Calculated properties

PET-OMat-S (machine-learned potential) gives Rb2PuCl6 (P-3m1) a cell volume V (Z = 1) of 294.1 Å³.
r²SCAN gives LiBaAs (P-6m2) a cell volume of 81.54 Å³, a number of atoms in the cell of 3 and a volume per atom of 27.18 Å³.
r²SCAN gives LuFe4Al8 (I4/mmm) a cell volume V of 373.4 Å³, a number of atoms in the cell of 26 and a volume per atom of 14.36 Å³.
DFT-LDA gives Ni2B (I4/mcm) a volume of the conventional unit cell (Z = 4) of 98.88 Å³ and a volume per atom of 8.240 Å³.
GGA-PBEsol predicts that GeSiC (I-4m2) has a volume of the unit cell of 165.5 Å³ and a number of atoms in the cell of 12.
GGA-PBEsol gives PbHg4Se2Te3 (I-4m2, tetragonal) a volume of the conventional unit cell of 684.2 Å³ and a number of formula units Z of 2.
r2SCAN+rVV10 gives SnGeO (C2/m) a unit cell volume (Z = 48) of 2742 Å³ and a volume per atom of 19.04 Å³.
r²SCAN gives GaAl3N4 (P3m1, trigonal) a conventional cell volume of 85.24 Å³ and a number of formula units Z of 1.
r²SCAN gives La2Ni2GeAs (P-6m2, hexagonal) a unit-cell volume of 125.5 Å³ and a number of atoms in the cell of 6.
MACE-MPA-0 (machine-learned potential) gives Zr3Co2Ni2Si5 (Pmm2, orthorhombic) a unit cell volume of 189.2 Å³ and a number of formula units Z of 1.
DFT-LDA predicts that Ra3SrSe4 (Cmmm, orthorhombic) has a volume of the unit cell (Z = 2) of 564.9 Å³.
PBE+U predicts that Tl2NiMnCl6 (P4/mmm) has a volume of the unit cell of 251.3 Å³ and a number of formula units Z of 1.
r2SCAN+U predicts that thortveitite-type Cr2P2O7 has a volume of the unit cell (22 atoms) of 258.3 Å³.
GGA-PBEsol predicts that Hf2SiN (P63/mmc, hexagonal) has a volume of the conventional unit cell (Z = 2) of 116.0 Å³.
GGA-PBEsol gives Ti3Li (P4/mmm, tetragonal) a conventional cell volume of 69.64 Å³, a number of formula units Z of 1 and a volume per atom of 17.41 Å³.
PET-OMat-S+D3(BJ) (machine-learned potential) predicts that AuHg2AlS4 (I-42m, tetragonal) has a unit cell volume of 369.4 Å³ and a number of formula units Z of 2.
HSE gives MgCd2Se2S (Cmc21, orthorhombic) a unit-cell volume of 642.5 Å³ and a number of atoms in the cell of 24.
PET-OMat-S (machine-learned potential) predicts that ScTiCo2 (P4/mmm, tetragonal) has a conventional cell volume (Z = 1) of 56.96 Å³.
PET-OMat-S (machine-learned potential) gives KYO2 (R-3m) a unit-cell volume (hexagonal axes) of 196.7 Å³ and a number of formula units Z of 3.
r2SCAN+D4 predicts that Sr2Si5N8 (Pmn21, orthorhombic) has a cell volume V of 361.2 Å³ and a number of atoms in the cell of 30.
MACE-MPA-0 (machine-learned potential) predicts that TiVW (P3m1, trigonal) has a unit cell volume of 45.75 Å³ and a number of formula units Z of 1.
r²SCAN predicts that Sc4C3 (I-43d, cubic) has a volume of the unit cell of 373.7 Å³ and a number of formula units Z of 4.
GGA-PBEsol predicts that Tl2SCl4IBr (I4mm) has a unit cell volume of 492.0 Å³ and a number of atoms in the cell of 18.
DFT-LDA predicts that Ti2SiGe (Pmmm, orthorhombic) has a unit cell volume of 58.06 Å³ and a number of atoms in the cell of 4.